Simulation summary

* Mg₂HfIn [P4/mmm]: PET-OMat-S (machine-learned potential) unit cell volume 85.16 Å³, number of formula units Z 1
* AgF [P6₃/mmc]: DFT (PBEsol) conventional cell volume (Z = 2) 54.20 Å³
* 211 MAX phase Hf₂AlC: hybrid DFT (HSE06) unit cell volume (Z = 2) 132.9 Å³, volume per atom 16.61 Å³
* InS [R3m]: CHGNet 0.3.0+D3(BJ) (machine-learned potential) unit cell volume (hexagonal axes, 12 atoms) 313.7 Å³
* VNbC₂ [P6̄m2]: DFT (PBEsol) volume of the conventional unit cell (Z = 1) 46.91 Å³
* FeTe [Cmme]: r2SCAN+rVV10 unit cell volume (8 atoms) 201.1 Å³
* Mo₂Pt₂Se₅Te₃ [P3m1]: rVV10 cell volume (12 atoms) 287.1 Å³
* C [R-3m]: GFN1-xTB (tight binding) volume of the conventional unit cell (hexagonal axes) 103.3 Å³, number of atoms in the cell 12, volume per atom 8.606 Å³
* ZnCo [Pm-3m]: DFT-LDA unit cell volume (Z = 1) 21.89 Å³
* K₂SbH [P3₁]: r2SCAN+rVV10 conventional cell volume 432.7 Å³, number of formula units Z 3, volume per atom 36.06 Å³
* AuGaSiSe₄ [I4̄]: DFT (PBEsol) unit cell volume 338.2 Å³, number of formula units Z 2
* Pb3ZnSSe3 [R3m]: rev-vdW-DF2 volume of the unit cell (hexagonal axes) 782.5 Å³, number of atoms in the cell 24